compound & symmetry & case & functional & result \\
\hline
zirconium diantimonide & I4/mcm & - & PBEsol & lowest optical phonon at the zone centre (negative if imaginary) 55.21 cm⁻¹ \\
ZrAg3KSe4 & P-43m & +0.8% uniaxial strain along [110] & r2SCAN & lowest optical phonon at the zone centre (negative if imaginary) 36.14 cm⁻¹ \\
Ba4AgAs & P2/m & - & HSE06+D3(BJ) & lowest optical phonon at the zone centre (negative if imaginary) 27.99 cm⁻¹ \\
C22H12N2O2S & P-1 & at 1 GPa & r2SCAN+D3(BJ) & lowest optical phonon at the zone centre (negative if imaginary) 41.90 cm⁻¹ \\
AlCu2Ti & F-43m & - & r2SCAN & lowest optical phonon at the zone centre (negative if imaginary) 170.4 cm⁻¹; electron-phonon coupling constant λ 0.414; electrons' mean free path at 300 K 4.304 nm \\
potassium fluoride & Fm-3m & +0.8% biaxial strain in the (111) plane & r2SCAN & lowest optical phonon at the zone centre (negative if imaginary) 192.4 cm⁻¹ \\
Ag2CaS2 & P-3m1 & - & PET-OMAD-S+D3(BJ) (machine-learned potential) & lowest optical phonon at the zone centre (negative if imaginary) 84.68 cm⁻¹ \\
Al4Cu2Ir & Cmmm & - & LDA & lowest optical phonon at the zone centre (negative if imaginary) 99.72 cm⁻¹ \\